Compound  Space group  Case  Theory  Remark  Result
half-Heusler yttrium platinum antimonide  -  -  r2SCAN with HSE06 band edges  -  p-type Fermi-level pinning energy relative to the valence band maximum -1.41 eV; n-type doping limit below the CBM -0.55 eV
Ga₃InNP₂As  Pmm2  -3% (001) biaxial strain  MACE-MPA-0 (machine-learned potential)  without LO-TO splitting  maximum zone-center phonon frequency (no LO-TO splitting) 474 cm⁻¹
Mo₂VTa  C2/m  -  AM05  -  average volume per atom 15.2 Å3/atom
W₂CuTmO₈  P2/c  -  DFT (r2SCAN)  4f levels left out  calculated E_g (direct) 1.25 eV; calculated band gap with SOC 1.06 eV; calculated direct band gap with SOC 1.19 eV
Zn₂CaN₂  P3̄m1  -  vdW-DF2  -  ΔH_f -0.44 eV atom⁻¹
Hf6Zn6N  Fd-3m  -  DFT (r2SCAN)  -  B_0 124 GPa
Na2FeSn(PO4)3  C2  -  r2SCAN+U  -  3p orbital population per P atom (occupied states) 1.0; occupied P 3p band centre relative to the VBM -5.11 eV; 2p orbital population per O atom (occupied states) 5.1; occupied O 2p band centre relative to the VBM -2.83 eV
corundum-type indium oxide  -  Oᵢ center  r2SCAN with HSE06 band edges  -  PL band width W(300 K) for electron capture by the +1 state 0.61 eV
Al₆Ni₅  Cmcm  -  DFT (r2SCAN)  -  net magnetic moment μ 0.00 μ_B/atom
ordered Cd₀.₄Hg₀.₆S₀.₆Se₀.₄  Imm2  -  Stillinger-Weber (force field)  without LO-TO splitting  maximum zone-center phonon frequency (no LO-TO splitting) 355 cm⁻¹
ScNbNi6  Pmm2  -  DFT (r2SCAN)  -  reflectivity for light of wavelength 450 nm 56 %; reflectivity for light of wavelength 550 nm 58 %; reflectivity for light of wavelength 633 nm 60 %; reflectivity for light of wavelength 650 nm 60 %
Ag₂BaF₄  I4₁/a  -  DFT (r2SCAN)  -  main component V_zz of the EFG tensor at F 5.09 ×10²¹ V/m²; electric field gradient asymmetry η at the fluorine nucleus 0.35